Calculated properties

When C4H9O3ReS in P212121 is calculated with HSE, the calculated smallest direct band-gap energy Eg,dir is 3.61 eV, the calculated band-gap energy (incl. SOC) is 3.46 eV and the calculated direct gap Eg,dir with spin-orbit coupling included is 3.54 eV.